DFT results

r2SCAN meta-GGA predicts that EuMg₅As₄ (space group P3̄m1, trigonal) has a unit cell volume (10 atoms) of 226.9 Å³.
r2SCAN meta-GGA gives Ti₆CuGa (space group P4/mmm, tetragonal) a volume of the unit cell of 127.1 Å³, a number of atoms in the cell of 8 and a volume per atom of 15.89 Å³.
AM05 predicts that PbNb₂O₆ (space group C2/m, monoclinic) has a volume of the unit cell of 268.4 Å³ and a number of atoms in the cell of 18.
PET-OMat-S (machine-learned potential) gives Au3Zn (space group Pm-3m) a conventional cell volume of 68.72 Å³ and a number of atoms in the cell of 4.
r2SCAN meta-GGA predicts that TaNbN2 (space group P-3m1) has a unit cell volume of 84.98 Å³, a number of formula units Z of 2 and a volume per atom of 10.62 Å³.
HSE06 hybrid DFT gives Rh (space group I4/mmm, tetragonal) a unit-cell volume (2 atoms) of 27.73 Å³.
DFT-LDA predicts that W₃Ag₂Ni (space group P4/mmm, tetragonal) has a conventional cell volume of 87.05 Å³, a number of atoms in the cell of 6 and a volume per atom of 14.51 Å³.
SevenNet-0 (machine-learned potential) gives IrCu₅ (space group Cmmm, orthorhombic) a cell volume of 147.4 Å³ and a number of formula units Z of 2.
HSE06 hybrid DFT gives BiSbSe3 (space group P21/m) a cell volume (10 atoms) of 312.7 Å³.
WC gives ZrSi₂ (space group P6₄22, hexagonal) a cell volume V of 147.2 Å³ and a number of formula units Z of 3.
PET-MAD-S 1.6 (machine-learned potential) predicts that TiTa (space group R3̄m, rhombohedral) has a conventional cell volume (hexagonal axes, Z = 3) of 108.4 Å³ and a volume per atom of 18.07 Å³.
rigid-ion Morse (force field) predicts that orthorhombic perovskite BaTiO₃ (remark: doubtful) has a cell volume of 128.2 Å³, a number of formula units Z of 2 and a volume per atom of 12.82 Å³.
SevenNet-0+D3(BJ) (machine-learned potential) predicts that NaAlTe₂ (space group P3̄m1, trigonal) has a cell volume V of 105.4 Å³, a number of formula units Z of 1 and a volume per atom of 26.35 Å³.
PET-OMAD-S (machine-learned potential) predicts that Hg₄SSeTe₂ (space group P4̄2m, tetragonal) has a unit cell volume of 245.9 Å³, a number of formula units Z of 1 and a volume per atom of 30.74 Å³.
DFT (PBEsol) predicts that CdZn3SSe3 (space group Cm) has a unit cell volume of 366.4 Å³, a number of atoms in the cell of 16 and a volume per atom of 22.90 Å³.
r2SCAN meta-GGA predicts that Y₄RhSe₃ (space group I4/mmm, tetragonal) has a unit cell volume (Z = 2) of 389.1 Å³ and a volume per atom of 24.32 Å³.
r2SCAN meta-GGA gives Ca₄AgBi (space group C2/c, monoclinic) a unit cell volume of 812.2 Å³ and a number of formula units Z of 4.
PET-OMat-S (machine-learned potential) gives NbNiAl₂ (space group I4̄m2, tetragonal) a unit cell volume of 118.6 Å³ and a number of formula units Z of 2.
MACE-MPA-0 (machine-learned potential) predicts that Pb2H2O2ClBr (space group P3m1) has a conventional cell volume (8 atoms) of 163.2 Å³.
DFT (PBEsol) predicts that rutile-type MnF₂ has a volume of the unit cell (Z = 2) of 77.14 Å³.
mBEEF predicts that CuAl₅ (space group Pmmm, orthorhombic) has a volume of the conventional unit cell of 90.22 Å³, a number of formula units Z of 1 and a volume per atom of 15.04 Å³.
DFT (PBEsol) predicts that WRu₃Si₂ (space group P4/mmm, tetragonal) has a cell volume V (6 atoms) of 77.88 Å³.
WC predicts that BaGeF₆ (space group R3̄m, rhombohedral) has a volume of the unit cell (hexagonal axes, 24 atoms) of 332.1 Å³ and a volume per atom of 13.84 Å³.
r2SCAN+D3(BJ) predicts that CuAgC₈P₆ (space group Cm, monoclinic) has a unit cell volume (32 atoms) of 602.2 Å³ and a volume per atom of 18.82 Å³.
r2SCAN meta-GGA gives Cu2HgSiSeTe3 (space group Cm) a cell volume V of 425.6 Å³ and a number of formula units Z of 2.
DFT-LDA predicts that Ge₅SSe₄ (space group C2/m, monoclinic) has a unit cell volume of 410.3 Å³ and a number of atoms in the cell of 20.
r2SCAN+rVV10 gives Ga2Te5 (space group I4/m) a unit-cell volume of 441.7 Å³ and a number of formula units Z of 2.
MS2 gives BaMg₂Sb₂ (space group I4/mmm, tetragonal) a conventional cell volume of 303.6 Å³ and a number of formula units Z of 2.
r2SCAN+rVV10 gives MnH₃AsO₆ (space group P6₃, hexagonal) a unit cell volume (Z = 2) of 190.7 Å³ and a volume per atom of 8.670 Å³.
r2SCAN meta-GGA gives MnRhCoGe (space group F-43m) a volume of the unit cell of 204.7 Å³ and a number of formula units Z of 4.
DFT (PBEsol) predicts that TiMo₃ (space group Pm3̄n, cubic) has a unit cell volume of 124.1 Å³ and a number of atoms in the cell of 8.
DFT (PBEsol) gives LaTaO₄ (space group P2/c, monoclinic) a unit cell volume of 162.6 Å³ and a number of formula units Z of 2.